DFT-HSE06 gives ThNI [R-3m, No. 166] a theoretical Eg^dir of 2.87 eV.
DFT-HSE06 gives EuZnPH [P6_3mc, No. 186] a theoretical Eg^dir of 0.84 eV.
DFT-HSE06 gives CsPu2Cl7 [Cmmm, No. 65] a theoretical Eg^dir of 3.48 eV.
DFT-HSE06 gives B4AsP3 [Pmn21] a theoretical Eg^dir of 1.82 eV and a density ρ of 3.64 g/cm3.
DFT-HSE06 predicts that Cs2U3PuO12 [R-3m, No. 166] has a theoretical Eg^dir of 3.25 eV.
DFT-HSE06 gives AuInS2 [Pccm, No. 49] a theoretical Eg^dir of 2.68 eV, a bandgap calculated with spin–orbit coupling (SOC) of 1.97 eV and a theoretical direct band gap with SOC of 2.53 eV.
DFT-HSE06 predicts that Na2Pb3UTe6 [C2/m, No. 12] has a theoretical Eg^dir of 1.52 eV.
DFT-HSE06 predicts that tetragonal inverse spinel Zn2GeO4 has a theoretical Eg^dir of 3.76 eV. Experimentally, Zn2GeO4 (R-3) has a band gap of 4.68 eV.
DFT-r2SCAN gives Ga5RuO4 [P-1, No. 2] a theoretical Eg^dir of 0.70 eV.
DFT-HSE06 gives As2Te2S [R-3m, No. 166] a theoretical Eg^dir of 1.07 eV.
GW (G0W0 from r2SCAN) gives SrAgTeF [P4/nmm] a theoretical Eg^dir of 2.58 eV, a VBM quasiparticle weight Z of 0.79, a quasiparticle renormalization factor Z at the CBM of 0.81, a bandgap calculated with spin–orbit coupling (SOC) of 2.38 eV and a theoretical direct band gap with SOC of 2.38 eV.
DFT-HSE06 gives SrLaAgTe2S [Cmcm, No. 63] a theoretical Eg^dir of 1.94 eV, a bandgap calculated with spin–orbit coupling (SOC) of 1.35 eV and a theoretical direct band gap with SOC of 1.76 eV.
DFT-HSE06 gives MgBeTe2 [I-42d, No. 122] a theoretical Eg^dir of 2.90 eV.
DFT-HSE06 gives K2Tm(CO3)(PO4) [P2_1/m, No. 11] (remark: 4f levels left out) a theoretical Eg^dir of 6.36 eV.
DFT-r2SCAN gives Eu2GeRuO8 [P1, No. 1] a theoretical Eg^dir of 0.18 eV.
DFT-HSE06 gives Li3PtIn3O8 [R-3m, No. 166] a theoretical Eg^dir of 3.73 eV, a bandgap calculated with spin–orbit coupling (SOC) of 3.52 eV and a theoretical direct band gap with SOC of 3.52 eV.
DFT-HSE06 predicts that Cu2W2O7 [P-1] has a theoretical Eg^dir of 2.36 eV.
DFT-HSE06 gives CsK2TlI4 [P2/m, No. 10] a theoretical Eg^dir of 4.31 eV, a bandgap calculated with spin–orbit coupling (SOC) of 3.82 eV and a theoretical direct band gap with SOC of 3.88 eV.
DFT-HSE06 predicts that C12H12F12 [P-1, No. 2] has a theoretical Eg^dir of 8.17 eV and a bandgap calculated with spin–orbit coupling (SOC) of 8.08 eV.
DFT-HSE06 gives ZnTe [Pmmn, No. 59] a theoretical Eg^dir of 2.27 eV, a bandgap calculated with spin–orbit coupling (SOC) of 1.94 eV and a theoretical direct band gap with SOC of 2.04 eV. Experiment gives ZnTe (F-43m) a band gap of 2.26 eV (bulk) and a band gap of 2.3 eV (bulk).
r2SCAN+rVV10 predicts that C15H10F2N2O5 [Pc] has a theoretical Eg^dir of 2.19 eV.
DFT-HSE06 predicts that ZnMnP2O7 [P-1] has a theoretical Eg^dir of 5.12 eV.
DFT-HSE06 predicts that Mg2GaO2(BO3) [Pbam] has a theoretical Eg^dir of 6.08 eV and a bandgap calculated with spin–orbit coupling (SOC) of 6.08 eV.
vdW-DF3-opt2 predicts that Tl2Cu2SnS4 [Ibam, No. 72] has a theoretical Eg^dir of 0.57 eV.